{"compound": "LiCu5Mg3Zn4Al4Se16", "space_group": "P1", "method": "r2SCAN meta-GGA", "total magnetic moment per formula unit [μB]": 0.00}
{"compound": "NaCuUS3", "space_group": "Cmcm", "method": "r2SCAN meta-GGA", "total magnetic moment per formula unit [μB]": 2.00}
{"compound": "Ca5Pb2SnBr16", "space_group": "Cm", "method": "HSEsol", "total magnetic moment per formula unit [μB]": 0.00}
{"compound": "BaV2O6", "space_group": "C222", "method": "r2SCAN meta-GGA", "total magnetic moment per formula unit [μB]": 0.00}
{"compound": "SrVF4", "space_group": "Cmc2_1", "method": "r2SCAN+U", "total magnetic moment per formula unit [μB]": 0.00}
{"compound": "C40 NbSi2", "space_group": "P6_222", "method": "PBE0", "total magnetic moment per formula unit [μB]": 0.00}
{"compound": "Li3AlN2", "space_group": "I-42d", "method": "r2SCAN meta-GGA", "total magnetic moment per formula unit [μB]": 0.00}
{"compound": "CrMo2Cl9", "space_group": "P1", "method": "r2SCAN meta-GGA", "total magnetic moment per formula unit [μB]": 0.00}
{"compound": "Fe2AgMg3", "space_group": "P4/mmm", "method": "optPBE-vdW", "remark": "another spin order may be lower", "total magnetic moment per formula unit [μB]": 4.43}
{"compound": "FeCoSi", "space_group": "P-3m1", "method": "r2SCAN meta-GGA", "total magnetic moment per formula unit [μB]": 3.0}
{"compound": "MnTaNbO6", "space_group": "P2_12_12", "method": "HSE06 hybrid DFT", "total magnetic moment per formula unit [μB]": 0.00}
{"compound": "RaSn2O5", "space_group": "P21/c", "method": "HSE06 hybrid DFT", "total magnetic moment per formula unit [μB]": 0.00}
{"compound": "V4Mn2Fe3O18", "space_group": "P-1", "method": "r2SCAN meta-GGA", "remark": "another spin order may be lower", "total magnetic moment per formula unit [μB]": 2.00}
{"compound": "Ti5Co4Ag", "space_group": "P4/mmm", "method": "r2SCAN meta-GGA", "remark": "doubtful", "total magnetic moment per formula unit [μB]": 4.61}
{"compound": "Mn2FeIn3", "space_group": "P4/mmm", "method": "DFT (PBEsol)", "remark": "another spin order may be lower", "total magnetic moment per formula unit [μB]": 2.21}
{"compound": "Lu4MgGe4", "space_group": "Pnma", "method": "r2SCAN meta-GGA", "total magnetic moment per formula unit [μB]": 0.00}
{"compound": "PbIn3F5", "space_group": "R32", "method": "optB86b-vdW", "total magnetic moment per formula unit [μB]": 0.00}
{"compound": "HfCrAs", "space_group": "Pnma", "method": "r2SCAN meta-GGA", "total magnetic moment per formula unit [μB]": 0.00}
{"compound": "YMn2Co2", "space_group": "I4/mmm", "method": "TM", "remark": "not the ground state", "total magnetic moment per formula unit [μB]": 5.33}
{"compound": "KAgPo", "space_group": "Pnma", "method": "r2SCAN+rVV10", "total magnetic moment per formula unit [μB]": 0.00}
{"compound": "Li4UO5", "space_group": "I4/m", "method": "r2SCAN meta-GGA", "total magnetic moment per formula unit [μB]": 0.00}
{"compound": "AgZn2InS4", "space_group": "Pmn21", "method": "HSE06 hybrid DFT", "total magnetic moment per formula unit [μB]": 0.00}
{"compound": "Ba3Al12S20", "space_group": "Pm", "method": "r2SCAN meta-GGA", "total magnetic moment per formula unit [μB]": 0.00}
{"compound": "PrVO3", "space_group": "Pm-3m", "method": "MS-PBEl", "remark": "another spin order may be lower", "total magnetic moment per formula unit [μB]": 4.0}